First-principles data

* Ti3Ta2Al2 [R-3m]: r²SCAN quadrupole coupling size (Al) 1.92 MHz, highest NQR line (Al) 0.577 MHz
* rubidium ytterbium iodide RbYbI3 [Pnma]: r²SCAN+rVV10 (remark: without LO-TO splitting) highest zone-center phonon 129 cm-1
* Sr-Au-Hg compound SrAuHg4 [P-6], (10-10) surface: r²SCAN surface energy 0.4 J/m2
* HfO2-SiO2-La2O3 glass (29.2 mol% SiO2 and 12.4 mol% La2O3, balance HfO2): r²SCAN+rVV10 (remark: a learned potential made the glass) Cahill-Pohl minimum thermal conductivity at 300 K 0.85 W/(m K), Cahill-Pohl minimum thermal conductivity at high temperature 0.93 W/(m K), longitudinal speed of sound 4.62 km/s, transverse speed of sound 2.39 km/s
* strontium bismuth copper telluride SrBiCuTe3 [P21/m]: r²SCAN+rVV10 electron density of states mass 0.43 m_e, effective density of conduction states at 300 K 7.1e+18 per cm³, distance to the next conduction band 0.17 eV, hole mass 0.82 m_e, hole density of states mass 3.8 m_e, effective density of valence states at 300 K 1.8e+20 per cm³
* AsTeSe4 [C2/m]: r²SCAN+D4 bulk modulus 34 GPa
* elemental sulfur [P3221]: r²SCAN and r²SCAN+rVV10 refractive indices for light polarised (across c) 2.006, refractive indices for light polarised (along c) 2.901 [measured: S (orthorhombic, Fddd): refractive index = 2.04 (at 589 nm, single value); S (α, orthorhombic, Fddd): refractive index = 2.0377 (at 589 nm, orthorhombic)]
* niobium telluride Nb5Te4 [I4/m]: r²SCAN resistivity times mean free path along worst axis 31.7 ×10⁻¹⁶ Ω m²
* calcium scandium rhodium arsenide Ca2ScRh7As3 [I-4m2]: r²SCAN mean Bader charge (Ca) 1.42 e, mean Bader charge (Sc) 1.64 e, mean Bader charge (Rh) -0.52 e, mean Bader charge (As) -0.29 e
* cesium lithium titanium oxide Cs2Li2TiO4 [P-1]: Meep, on r²SCAN with the gap of HSE06 efficiency of a flat lens's zone at 532 nm 17.3 %
* CuAlW2O8 [P2/c]: r²SCAN shear modulus 79.6 GPa, Young's modulus 209 GPa, Poisson ratio 0.32, density 7.82 g/cm³, hydrostatic bulk modulus 188 GPa, universal anisotropy index 0.12
* NaLaFeWO6 [P21]: r²SCAN+U energy above hull 0.0 meV/atom, density 6.71 g/cm³
* film of α-W(110) on BiF3(101): r²SCAN+rVV10 (remark: this method failed a lab check: work of separation) work of separation 1.63 J/m²
* calcium gold fluoride CaAu2F8 [Pnnm]: r²SCAN gap slope with pressure -47.5 meV/GPa, theoretical gap slope with log volume 0.81 eV, theoretical least direct gap slope with log volume 0.85 eV, hydrostatic bulk modulus 17.0 GPa
* Sc-Ni-Ru-Ir compound Sc6NiRu2Ir3 [C2/m]: MACE-MPA-0 (machine-learned potential) transverse speed of sound in a polycrystal 2.776 km/s, elastic Debye temperature 362.6 K
* titanium germanide TiGe5 [P21/m]: r²SCAN volume 20 Å³/atom
* a-Si0.275B0.637C0.088:H (9 at.% H, 1.872 g/cm3): r²SCAN+rVV10 (remark: a learned potential made the glass; this method failed its lab check; its conductivities tend to be low) Allen-Feldman thermal conductivity (600 K) 0.774 W/(m K)
* Al3BAs4 [R3m]: GFN1-xTB (tight binding) volume 20 Å³/atom
* La-Bi compound LaBi2 [P21/c]: r²SCAN+rVV10 volume 33 Å³/atom
* MgZnSeS [P1], (001) plane strained biaxially by -2.4%: r²SCAN (remark: without LO-TO splitting) highest zone-center phonon 362 cm-1
* Ca-Pd-Ga compound CaPdGa [Pnma]: r²SCAN (remark: metallic, and in good metals electrons carry most of the heat) bulk over shear modulus 4.72, longitudinal sound speed 3.93 km/s, transverse sound speed 1.60 km/s, mean sound speed 1.81 km/s, Debye temperature 198 K, minimum lattice thermal conductivity 0.54 W/(m K)
* Ca3Ag4Au4 [Immm]: r²SCAN mean Bader charge (Ca) 1.47 e, mean Bader charge (Ag) -0.18 e, mean Bader charge (Au) -0.92 e
* K2NiF4-type rubidium tetrachlorocadmate(101) surface, terminated by half a layer of Cl over Rb, from the bulk band edges: r²SCAN+rVV10 surface electron affinity 2.7 eV
* Y-Ir compound Y7Ir3 [P63mc]: r²SCAN formation energy -0.7 eV/atom
* zinc-blende beryllium monosulfide: PET-OMat-S (machine-learned potential) formation energy -1.1 eV/atom [measured: formation enthalpy = -55.8 kcal/mol (298 K)]
* barium titanium oxide Ba3Ti4O9 [C2], (201) surface: r²SCAN+U adsorption energy of NH3 on a metal or metalloid ion -0.83 eV
* ScRhSb [Pnma]: r²SCAN theoretical band gap with spin-orbit coupling 0.00 eV
* BeCd4SeTe4 [Imm2]: r²SCAN volume 31 Å³/atom
* praseodymium orthochromite [Pnma]: r²SCAN+U rms displacement at 298 K (Pr, a) 0.068 Å, rms displacement at 298 K (Pr, b) 0.063 Å, rms displacement at 298 K (Pr, c) 0.065 Å, rms displacement at 298 K (Cr, a) 0.053 Å, rms displacement at 298 K (Cr, b) 0.052 Å, rms displacement at 298 K (Cr, c) 0.052 Å
* Ga3Al3N5P [Pm], neutral missing nitrogen atom (site 1 of 5), 24-atom simulation cell: r²SCAN mean outward shift of the defect site's first shell of neighbours -0.001 Å, largest shift of a host atom 0.107 Å
* film of TlAlF4(001) on cubic C(100): r²SCAN+rVV10 work of separation 0.31 J/m², shortest distance across 3.05 Å, interface dipole -0.61 eV
* cesium neodymium sulfide CsNdS4 [P4/nbm]: r²SCAN+rVV10 formation energy -1.5 eV/atom